DFT (LDA) gives In3W in Fm-3m (remark: doubtful: it includes the strain energy of another functional's geometry) a mixing energy relative to W and In in the Im-3m structure of 844.8 meV/atom.